Calculated properties

We ran HSE06+SOC on conduction electrons in MgSnP₂ in I-42d, No. 122 and found that its Seebeck coefficient at 300 K and a carrier concentration of 1e+18 cm⁻³ is -265 μV K⁻¹, its Seebeck coefficient at 300 K and a carrier concentration of 1e+19 cm⁻³ is -104 μV K⁻¹, its Seebeck coefficient at 300 K and a carrier concentration of 1e+20 cm⁻³ is -91 μV K⁻¹ and its Seebeck coefficient at 300 K and a carrier concentration of 1e+21 cm⁻³ is -62 μV K⁻¹.
In experiments on HfGeO4 (I41/a), a = 4.85, c = 10.5 Å (scheelite). When hafnium germanate (HfGeO₄) in I4₁/a, No. 88 is calculated with HSE06 hybrid DFT, the lattice parameter along the a axis is 4.852 Å, the c is 10.51 Å, the mass per unit volume is 8.460 g/cm³, the average nearest-neighbor distance is 1.828 Å and the smallest interatomic separation is 1.768 Å.
We ran DFT (PBEsol) on Ta₆CN₂ in P312, No. 149 (remark: without LO-TO splitting) and found that its top zone-centre optical mode is 701 cm-1.
When Cr₃C₂N in P-62m, No. 189 is calculated with r2SCAN meta-GGA, the enthalpy of formation is -0.17 eV per atom.
We ran r2SCAN+U on AlNbVO6 in P42nm and found that its mass per unit volume is 4.87 g/cm³.
We ran r2SCAN on a learned potential's paths on Ge migration by the vacancy mechanism in La5Ge6 in Cmmm (path: the easiest) and found that its migration energy is 0.91 eV.
When P42/n Nb3Si(100) on Fm-3m SrO(100) is calculated with r2SCAN+rVV10 with HSE06 band edges (remark: this method failed a lab check: a barrier's change between two metals on one substrate), the Schottky barrier Φ_n is 1.18 eV and the Schottky barrier Φ_p is 3.59 eV.
We ran r2SCAN+rVV10 on MgAl₂Se₄ in I-42m, No. 121 (at a temperature of 300 K) and found that its median speed of the phonons responsible for heat conduction along the easiest heat-flow direction is 1.8 km s⁻¹ and its median lifetime of phonons carrying heat along the best-conducting direction is 23 ps.
When BeI2 (phase not stated) is measured, the formation enthalpy is -188.7 kJ/mol (298 K). When beta-beryllium diiodide is calculated with BEEF-vdW, with its ensemble's spread, the enthalpy of formation is -0.55 eV per atom.
When Hf₄Te₅ in P6₃/mmc, No. 194 is calculated with r2SCAN+D3, the enthalpy of formation is -0.81 eV per atom.
We ran r2SCAN+U on NiPdO₃ in R-3, No. 148 and found that its Curie–Weiss temperature is -19 K.
We ran r2SCAN meta-GGA on Ti2CrCo in P4/mmm and found that its magnetization is 0.17 T and its spin polarization of the density of states at the Fermi level is -69 %.
We ran r2SCAN meta-GGA on trigonal holmium(III) hydride and found that its volume-normalised absorption cross-section of a small spherical particle in water over 400–700 nm is 3.6 μm²/μm³ and its volume-normalised absorption cross-section of a small spherical particle in water over 700–1350 nm is 0.01 μm²/μm³.
We ran r2SCAN meta-GGA on La₂RuAu in Amm2, No. 38 and found that its bulk elastic modulus is 65 GPa.
When AuAsAt in P-1, No. 2 is calculated with r2SCAN+rVV10, the hull distance is 42 meV per atom, the mass per unit volume is 8.54 g/cm³ and the spin-orbit-corrected formation energy per atom is 0.033 eV per atom.
We ran r2SCAN+U+rVV10 on ScInVCl₆ in P-31c, No. 163 and found that its average electron effective mass is 5.00 m0.
We ran r2SCAN meta-GGA on a neutral C monovacancy in Y₄CS in P2/m, No. 10 (C-rich chemical potentials) and found that its unrelaxed defect formation energy is 2.24 eV and its total moment difference (final − initial) is 0.6 μB.
When TiMo₂Cr in P4/mmm, No. 123 is calculated with DFT (PBEsol), the lowest optical-branch frequency at the BZ center (negative for an imaginary mode) is 151.8 cm-1.
When SnI₂O₆F₂ in P2₁, No. 4 is calculated with r2SCAN+rVV10 shifted to the HSE06 gap, the optical absorption edge at 1 μm⁻¹ (direct transitions only) is 5.14 eV, the calculated absorption edge offset above E_g is 0.17 eV, the optical absorption edge at 10 μm⁻¹ (direct transitions only) is 5.42 eV, the linear absorption coefficient (direct transitions, 589 nm) is 0.00 per μm and the photovoltaic efficiency limit of a 0.5 μm film from direct optical transitions is 0.0 %.
When strontium hexafluoroaurate(V) (SrAu₂F₁₂) in P-4m2, No. 115 is calculated with r2SCAN+rVV10, the hull distance is 0.0 meV per atom, the energy of cohesion is 3.05 eV per atom, the mass per unit volume is 4.90 g/cm³ and the spin-orbit-corrected formation energy per atom is -1.732 eV per atom.
We ran r2SCAN meta-GGA on ZnMoO₃ in R-3, No. 148 and found that its calculated energy band gap is 0.00 eV.
When Pu₆VO₁₂ in R-3, No. 148 is calculated with r2SCAN meta-GGA, the enthalpy of formation is -3.39 eV per atom.
We ran r2SCAN meta-GGA on Y₅Mg₄In in P4/mmm, No. 123 (remark: metallic, and in good metals electrons carry most of the heat) and found that its ratio of bulk to shear moduli (K/G) is 1.57, its longitudinal speed of sound is 4.70 km s⁻¹, its transverse acoustic velocity is 2.76 km s⁻¹, its average speed of sound is 3.06 km s⁻¹, its θ_Debye is 302 K and its glass limit of κ_lat is 0.63 W/m-K.
We ran r2SCAN meta-GGA on CsZnRhF6 in Imma and found that its main component V_zz of the EFG tensor at Cs is 1.67 ×10²¹ V/m², its asymmetry parameter of the electric field gradient at Cs is 0.30, its Cs NQCC (absolute value) is 0.139 MHz, its Cs NQR frequency ν_NQR (highest line) is 0.029 MHz, its main component V_zz of the EFG tensor at Zn is -3.80 ×10²¹ V/m² and its asymmetry parameter of the electric field gradient at Zn is 0.04.
When V₃SiN in Cmcm, No. 63 is calculated with r2SCAN meta-GGA, the main component V_zz of the EFG tensor at Si is 2.27 ×10²¹ V/m², the asymmetry parameter of the electric field gradient at Si is 0.95, the main component V_zz of the EFG tensor at N is -1.25 ×10²¹ V/m², the asymmetry parameter of the electric field gradient at N is 0.48, the N NQCC (absolute value) is 0.619 MHz and the N NQR frequency ν_NQR (highest line) is 0.538 MHz.
We ran r2SCAN+rVV10 on ordered CdTe₀.₂₅S₀.₇₅ in I-42m, No. 121 and found that its mass per unit volume is 5.14 g/cm³, its decomposition energy ΔE_d (compound minus competing phases) is 23 meV per atom and its energy of cohesion is 2.83 eV per atom.
When Tl₄SeClF in P2₁/m, No. 11 is calculated with r2SCAN+rVV10, the main component V_zz of the EFG tensor at F is -1.74 ×10²¹ V/m² and the asymmetry parameter of the electric field gradient at F is 0.38.
We ran r2SCAN+U on Ca₂La₂CuTi₃O₁₂ in P4/mmm, No. 123 and found that its La 5d orbital occupancy per atom is 1.1, its band center ε_5d − E_VBM of occupied La states is -4.25 eV, its La 4f orbital occupancy per atom is 0.2, its band center ε_4f − E_VBM of occupied La states is -3.20 eV, its Cu 3d orbital occupancy per atom is 9.2 and its band center ε_3d − E_VBM of occupied Cu states is -3.49 eV.
We ran r2SCAN meta-GGA on Zr₂CO in R-3m, No. 166 and found that its volume-normalised absorption cross-section of a small spherical particle in water over 400–700 nm is 40 μm²/μm³ and its volume-normalised absorption cross-section of a small spherical particle in water over 700–1350 nm is 2.9 μm²/μm³.
When conduction electrons in maleevite (BaSi₂B₂O₈) is calculated with HSE06+SOC, the Seebeck coefficient at 900 K and a carrier concentration of 1e+18 cm⁻³ is -553 μV K⁻¹, the Seebeck coefficient at 900 K and a carrier concentration of 1e+19 cm⁻³ is -356 μV K⁻¹ and the Seebeck coefficient at 900 K and a carrier concentration of 1e+20 cm⁻³ is -171 μV K⁻¹.
We ran r2SCAN meta-GGA on SrTc2F11 in I4/mcm and found that its calculated lowest direct bandgap is 0.14 eV.
When Sr₂Pt₄Al₅ in Fmmm, No. 69 is calculated with r2SCAN meta-GGA, the ħω_p is 3.38 eV, the square root of the mean-square Fermi velocity is 5.17 ×10⁵ m/s, the figure of merit ρ_0λ is 24.5 ×10⁻¹⁶ Ω m², the plasma frequency along the direction where it is lowest is 2.86 eV, the maximum Drude plasma frequency is 3.80 eV and the ρ_0λ along the best axis is 19.6 ×10⁻¹⁶ Ω m².